Computed values

When Sc2AgCu2 (I4/mmm, No. 139) is calculated with PET-MAD-S 1.6 (machine-learned potential), the unit cell volume (10 atoms) is 169.3 Å³. We ran r²SCAN on Zn3In2S6 (P2/m, No. 10) and found that its unit cell volume is 485.3 Å³ and its number of atoms in the cell is 22. When MgZrF6 (P42/mcm) is calculated with r²SCAN, the unit-cell volume is 177.8 Å³ and the number of formula units Z is 2. When LiRaF3 (R-3m, No. 166) is calculated with r2SCAN+rVV10, the unit cell volume (hexagonal axes, Z = 9) is 599.0 Å³.